N4OTi5 in #166
functional: r2SCAN, harmonic
first phonon band gap edge ratio from r2SCAN (upper/lower, 1 when there is no gap): 1.08
zero-point energy (ZPE) calculated with r2SCAN: 68.8 meV/atom
S_vib(298 K, r2SCAN): 169 J/(mol K)

B4 magnesium sulfide (MgS)
functional: PBEsol
softest optical mode frequency at q = 0 (negative if unstable): 85.11 1/cm
macroscopic Grüneisen parameter at 300 K: 0.449
C_P(T = 300 K): 43.98 J/(mol K)
standard entropy at 298.15 K: 52.30 J/(mol K)
lab value: MgS (Fm-3m): heat capacity 45.6 J/(mol K) (298 K), standard entropy 12.03 cal/(mol K) (298 K)

Cd2MgTe3 in #119
functional: PET-OMAD-S (machine-learned potential)
softest optical mode frequency at q = 0 (negative if unstable): 33.61 1/cm
directionally averaged linear coefficient of thermal expansion (CTE) at 300 K: 6.442 ppm/°C
macroscopic Grüneisen parameter at 300 K: 0.628
C_P(T = 300 K): 144.96 J/(mol K)
standard entropy at 298.15 K: 269.82 J/(mol K)

GaHSnSr in #156
functional: PBEsol
softest optical mode frequency at q = 0 (negative if unstable): 107.3 1/cm
directionally averaged linear coefficient of thermal expansion (CTE) at 300 K: 15.54 ppm/°C
linear thermal expansivity normal to the c-axis at 300 K: 12.23 ppm/°C
linear thermal expansion coefficient parallel to the c axis at 300 K: 22.16 ppm/°C
macroscopic Grüneisen parameter at 300 K: 1.220
C_P(T = 300 K): 81.28 J/(mol K)

C54 TiSi2 in Fddd, at 4 GPa
functional: PET-OMAD-S (machine-learned potential)
softest optical mode frequency at q = 0 (negative if unstable): 165.3 1/cm
directionally averaged linear coefficient of thermal expansion (CTE) at 300 K: 9.535 ppm/°C
macroscopic Grüneisen parameter at 300 K: 1.666
C_P(T = 300 K): 64.74 J/(mol K)
standard entropy at 298.15 K: 60.66 J/(mol K)
lab value: TiSi2 (Fddd) at ambient pressure: heat capacity 65.5 J/(mol K) (298.15 K), standard entropy 61.1 J/(mol K) (298.15 K); TiSi2 (orthorhombic, Fddd) at ambient pressure: linear thermal expansion coefficient 10.4 10⁻⁶/K

FeMgO4Si in #74, element: Si
functional: PET-OMat, harmonic (on a structure that the potential relaxed and DFT didn't)
upper edge divided by lower edge of the lowest-frequency gap in the phonon spectrum computed with a machine-learning force field (1 without a gap): 1.28
E_ZP (ML potential): 78.7 meV/atom
vibrational entropy at 298 K from a machine-learning potential: 103.6 J/(mol K)
MLIP harmonic C_V(298 K): 123.9 J/(mol K)
silicon phonon band centre from a machine-learned interatomic potential: 539 1/cm
one-dimensional root-mean-square displacement of silicon at 298 K (MLIP): 0.057 Å

B1 potassium bromide (KBr)
functional: PET-OMAD-S (machine-learned potential)
directionally averaged linear coefficient of thermal expansion (CTE) at 300 K: 42.17 ppm/°C
macroscopic Grüneisen parameter at 300 K: 1.627
C_P(T = 300 K): 52.12 J/(mol K)
standard entropy at 298.15 K: 97.70 J/(mol K)
lab value: linear thermal expansion coefficient 38.5 10⁻⁶/K (cubic, 300 K), Grüneisen parameter 1.47 (high-temperature harmonic limit, corrected to fixed volume, thermal expansion and bulk modulus), heat capacity 52.3 J/(mol K) (298 K), standard entropy 95.94 J/(mol K) (single crystal, 298.15 K, adiabatic calorimetry)

B33 HfPt
functional: a learned potential, harmonic, on a structure that the potential relaxed and DFT didn't
upper edge divided by lower edge of the lowest-frequency gap in the phonon spectrum computed with a machine-learning force field (1 without a gap): 1
E_ZP (ML potential): 21.4 meV/atom
vibrational entropy at 298 K from a machine-learning potential: 83.0 J/(mol K)

NiW3 in #221
functional: PET-OMAD-S (machine-learned potential)
softest optical mode frequency at q = 0 (negative if unstable): 137.3 1/cm
directionally averaged linear coefficient of thermal expansion (CTE) at 300 K: 6.957 ppm/°C
macroscopic Grüneisen parameter at 300 K: 1.741
C_P(T = 300 K): 96.48 J/(mol K)
standard entropy at 298.15 K: 144.44 J/(mol K)

fluorite cadmium fluoride (CdF2)
functional: PBEsol
softest optical mode frequency at q = 0 (negative if unstable): 223.3 1/cm
directionally averaged linear coefficient of thermal expansion (CTE) at 300 K: 18.13 ppm/°C
macroscopic Grüneisen parameter at 300 K: 2.104
C_P(T = 300 K): 69.51 J/(mol K)
standard entropy at 298.15 K: 83.37 J/(mol K)
lab value: linear thermal expansion coefficient 22 10⁻⁶/K (fluorite, single crystal, 295 K), Grüneisen parameter 2.447 (fluorite, 295 K), heat capacity 66.9 J/(mol K) (298.15 K), standard entropy 77.4 J/(mol K) (single crystal, 298 K)

Ca3F16Li8Mg in #139
functional: r2SCAN, harmonic
first phonon band gap edge ratio from r2SCAN (upper/lower, 1 when there is no gap): 1
zero-point energy (ZPE) calculated with r2SCAN: 57.2 meV/atom
S_vib(298 K, r2SCAN): 563 J/(mol K)

Ag2Ge2Sr in #139
functional: PBEsol, harmonic
PBEsol highest phonon frequency ω_max: 237 1/cm
most negative imaginary-mode wavenumber calculated with the PBEsol functional (0 if none): 0 1/cm
softest optical mode frequency at q = 0 in GGA-PBEsol (negative if unstable): 58 1/cm
constant-volume heat capacity at 298 K (PBEsol, harmonic approximation): 121.0 J/(mol K)
average Ge vibrational frequency (PBEsol): 150 1/cm
single-axis r.m.s. vibration amplitude of germanium at 298 K calculated with the PBEsol functional: 0.100 Å

Al3PSb2 in #156
functional: PET-OMAD-S (machine-learned potential)
standard entropy at 298.15 K: 180.60 J/(mol K)

Pa2Rh3Pd3 in Im-3m
functional: PET-MAD, quasi-harmonic to first order, at constant pressure, on a structure that the potential relaxed and DFT didn't
constant-pressure heat capacity at 300 K from a machine-learning potential: 195.2 J/(mol K)

HgMgSeTe in Pmm2
functional: PBEsol
softest optical mode frequency at q = 0 (negative if unstable): 27.52 1/cm
directionally averaged linear coefficient of thermal expansion (CTE) at 300 K: 3.126 ppm/°C
macroscopic Grüneisen parameter at 300 K: 0.310
C_P(T = 300 K): 95.48 J/(mol K)
standard entropy at 298.15 K: 176.88 J/(mol K)

ordered Rb0.5K0.5Cl in #123
functional: PBE
directionally averaged linear coefficient of thermal expansion (CTE) at 300 K: 41.88 ppm/°C
macroscopic Grüneisen parameter at 300 K: 1.673
C_P(T = 300 K): 52.02 J/(mol K)
standard entropy at 298.15 K: 92.70 J/(mol K)

LiP3Si2 in #44
functional: PBEsol, quasi-harmonic to first order, at constant pressure
molar heat capacity C_p at 300 K using the PBEsol functional: 121.8 J/(mol K)

AsNaZn in #129
functional: PBEsol
directionally averaged linear coefficient of thermal expansion (CTE) at 300 K: 22.45 ppm/°C
macroscopic Grüneisen parameter at 300 K: 1.425
C_P(T = 300 K): 73.95 J/(mol K)
standard entropy at 298.15 K: 111.57 J/(mol K)

ordered GaP0.5Sb0.5 in #156
functional: PET-OMAD-S (machine-learned potential)
softest optical mode frequency at q = 0 (negative if unstable): 51.89 1/cm
directionally averaged linear coefficient of thermal expansion (CTE) at 300 K: 6.426 ppm/°C
linear thermal expansivity normal to the c-axis at 300 K: 10.77 ppm/°C
linear thermal expansion coefficient parallel to the c axis at 300 K: -2.256 ppm/°C
macroscopic Grüneisen parameter at 300 K: 0.734
C_P(T = 300 K): 46.34 J/(mol K)

β-cristobalite-like carbon dioxide (CO2)
functional: PBEsol
standard entropy at 298.15 K: 21.066 J/(mol K)

4H-barium ruthenate (BaRuO3)
functional: PBEsol+DMFT at 600 K
proportion of states on the magnetic ions at the poorer edge of the DMFT band gap, defined as 0 if the gap is absent or set by a broad band: 0.0 %
electronic heat capacity coefficient by DMFT: 21.0 mJ/(mol K²)

In4Pt5Sc2 in #156
functional: PET-MAD, by thermodynamic integration
melting temperature from a universal interatomic potential: 1269 K
uMLIP-predicted latent heat of melting: 198 kJ/mol
ΔV_fus/V from a universal MLIP: 5.5 %

skutterudite Ge12Pt4Th
functional: PBEsol, quasi-harmonic to first order, at constant pressure, with the electrons' part, if any
molar heat capacity C_p at 300 K using the PBEsol functional: 415 J/(mol K)

Ru2MnSb in Fm-3m
functional: PBEsol, quasi-harmonic to first order, at constant pressure, with the electrons' part, if any
molar heat capacity C_p at 300 K using the PBEsol functional: 96.8 J/(mol K)